crystal; space group; functional; ΔEf [eV/atom]
Mg2NbIr; No. 216; r²SCAN; -0.3
TiTaSe; No. 129; r²SCAN+rVV10; -0.9